Ti₃NbIn₂N₂ in P3m1, (0001) slab by r2SCAN (remark: on the Ti side of (0001), with the saddle 0.46 eV below the gas) → r2SCAN activation energy for NH₃ dissociation from the gas phase 0.00 eV